Ba2SrSnSe4 [P2/m] by r2SCAN+rVV10 → energy above hull (E_hull) 61 meV/atom, atomisation energy per atom 4.45 eV atom⁻¹, ρ 5.11 g/cm^3, formation energy per atom including spin-orbit coupling -1.864 eV atom⁻¹